Simulation summary

At the PET-OMat-S (machine-learned potential) level, cubic ScPdPtZn in F-43m shows a lowest optical phonon at the zone centre (negative if imaginary) of 92.36 cm⁻¹.

According to hybrid DFT (HSE06), trirutile-type Li2MoF6 in P42/mnm has an electronic permittivity of 2.31, a refractive index of 1.52, a birefringence of 0.027, a reflectance below the gap of 0.042 and an electronic polarisability of 7.21 Å³ per formula unit.

At the DFT (r2SCAN) level, the (01-12) surface of Ca2Zr7O16 in R-3 (ending in O over O and Zr) shows a surface energy of 1.54 J/m2.

According to DFT (r2SCAN), rhombohedral BaMgAu4Ga2 in R-3m has a formation energy of -0.49 eV/atom.

According to DFT (r2SCAN), tetragonal ZrFe4Zn8 in I4/mmm has an interband ε2 (3 eV) of 16 and an interband ε2 (5 eV) of 11.

At the DFT (r2SCAN) level, trigonal ScMoO2 in P-3 shows a density of 6.03 g/cm³, an energy above competing phases of 185 meV/atom, a cohesive energy of 6.46 eV/atom and a states at Fermi level of 0.20 per eV per atom.

At the r2SCAN, intrinsic part, bands filled at 300 K level, tetragonal Pd4Au5 in I4/mmm shows a spin Hall conductivity in r2SCAN with the spin along its own flow of 86 ħ/e S/cm and a spin Hall conductivity in r2SCAN of 534 ħ/e S/cm.

According to DFT (r2SCAN), cubic potassium tantalum oxide in Pm-3m (uniaxial strain ∥ [111]: -1%) (remark: doubtful) has a lowest optical phonon at the zone centre (negative if imaginary) of 36.54 cm⁻¹.

At the DFT (r2SCAN) level, cubic Ba2RuZnO6 in Fm-3m (remark: not the ground state) shows a magnetic moment of 0.20 μB/atom.

At the DFT (r2SCAN) level, orthorhombic La3Ga2Al9 in Immm shows a formation energy of -0.42 eV/atom.

According to RPBE, orthorhombic YTh2GeSi4 (0 0 1) in Fdd2 has an adsorption energy of whole N2 in RPBE of -0.11 eV.

According to DFT (LDA), orthorhombic TiNbAl4 in Amm2 has a calculated band gap of 0.00 eV.

According to HSE06 with spin–orbit coupling, holes in the valence band of tetragonal ZnBe3O4 in I-42m has a highest power factor over relaxation time (300 K) of 18 ×10¹⁰ W/(m K² s), a highest power factor over relaxation time (600 K) of 52 ×10¹⁰ W/(m K² s) and a highest power factor over relaxation time (900 K) of 73 ×10¹⁰ W/(m K² s).

According to r2SCAN+SOC, monoclinic Ba3HfZr2As6 in C2/m has a density of states within about 0.4 eV of the Fermi level of 0.157 states/eV per atom.

At the DFT (r2SCAN) level, trigonal YMg3Zn8 in P3m1 shows a colour CIELAB (L*) of 87, a colour CIELAB (a*) of 0.00, a colour CIELAB (b*) of 0.00 and a colour CIELAB (C*) of 0.00.

According to DFT (r2SCAN), tetragonal Mg2Au3Sn in P4/mmm has a permittivity at 633 nm (ε1) of -31 and a permittivity at 633 nm (ε2) of 21.

According to HSE12s, tetragonal RuCu4Ni4 in I4/mmm has a density of states within about 0.4 eV of the Fermi level of 0.278 states/eV per atom, a spin polarisation near the Fermi level of -28.02 %, a largest spin moment on one atom of 1.987 μB and an energy of mixing from RuNi8 and RuCu8 in the I4/mmm structure of 2.270 meV/atom.

According to r2SCAN+rVV10, amorphous Ge5S50Te45 (remark: a learned potential made the glass) has a harmonic heat capacity (500 K) of 0.315 J/(g K) and a harmonic heat capacity (600 K) of 0.317 J/(g K).

At the r2SCAN+rVV10 level, C10H9ClO3 in P-1 shows an electron density of states mass of 5.5 m_e, an effective density of conduction states at 300 K of 3.2e+20 per cm³, a distance to the next conduction band of 0.12 eV, a hole mass of 5.7 m_e, a hole density of states mass of 7.5 m_e and an effective density of valence states at 300 K of 5.2e+20 per cm³.

According to r2SCAN+U shifted to the HSE06 gap, FeAm2SbO7 in Imma has a refractive index at 589 nm (along a) of 2.49, a refractive index at 589 nm (along b) of 2.37 and a refractive index at 589 nm (along c) of 2.41.

At the DFT (r2SCAN) level, tetragonal SrCaS6 in P-4 shows a mean electronic relative permittivity of 6.039 and a long-wavelength refractive index (mean over directions) of 2.458.

At the r2SCAN+U level, monoclinic Ca4V2O9 in P21/m shows a density of 2.72 g/cm³ and an energy above competing phases of 48 meV/atom.

According to r2SCAN+U+rVV10, monoclinic CsIn2VCl6 in P21/c has a mean Bader charge (Cs) of 0.86 e, a mean Bader charge (In) of 0.80 e, a mean Bader charge (V) of 1.75 e and a mean Bader charge (Cl) of -0.70 e.

According to DFT (r2SCAN), tetragonal Au8Zn5Ga in I-4 has a reflectance (450 nm) of 81 %, a reflectance (550 nm) of 84 %, a reflectance (633 nm) of 87 % and a reflectance (650 nm) of 87 %.

At the r2SCAN with HSE06's shift level, amorphous Al0.8Zr0.2OxNy (N/(N+O) = 0.16) (remark: a learned potential made the glass) shows a calculated Tauc gap of 4.426 eV and a refractive index at 633 nm of 1.878.

At the DFT (r2SCAN) level, orthorhombic Ti2BN (1 1 0) in Cmcm (Ti-terminated, with N, Ti and B beneath) shows a tensile surface stress averaged over directions of -0.2 N/m.

At the DFT (r2SCAN) level, LaGaSbBi in C2221 shows a volume of 29.1 Å³/atom.

According to DFT (PBE), brannerite-type magnesium metavanadate (remark: it relaxed far from the starting structure) has a calculated least direct gap of 2.64 eV.

According to Boltzmann equation in r2SCAN, KY2CuS4 in Cmcm has a share of the lattice thermal conductivity that is tunnelling between modes in r2SCAN at 300 K of 5.39 %, a ratio of the best direction's lattice thermal conductivity to the worst's at 300 K by the Boltzmann equation in r2SCAN of 1.85, a lattice thermal conductivity in its worst direction at 300 K by the Boltzmann equation in r2SCAN of 2.40 W/(m K), a mean width of the phonons, as a share of their frequency, in r2SCAN at 300 K of 2.1 % and a mean lattice thermal conductivity at 300 K by the Boltzmann equation in r2SCAN of 3.19 W/(m K).

According to DFT (r2SCAN), orthorhombic gallium(II) oxide in Imm2 has a bulk modulus of 76 GPa.

According to DFT (PBEsol), CrB-type vanadium monoboride in Cmcm (uniaxial strain ∥ [100]: -1.5%) has a calculated band gap of 0.00 eV. Experimentally, unstrained VB (Cmcm) has a band gap of 0 eV (metallic, no gap).

According to DFT (r2SCAN), monoclinic Ba2AlSn3 in Cm has a colour CIELAB (L*) of 73, a colour CIELAB (a*) of 0.00, a colour CIELAB (b*) of -3 and a colour CIELAB (C*) of 3.